Ca1 Pd1 Sr3 in C2/m | DFT (r2SCAN) | colour CIELAB (L*): 85 | colour CIELAB (a*): -2 | colour CIELAB (b*): 11 | colour CIELAB (C*): 11
Ca1 O6 Ta2 in P3̄1m | hybrid DFT (HSE06) | calculated band gap: 5.91 eV [experiment: Ca1 O6 Ta2 (phase not stated): band gap 4.0 eV]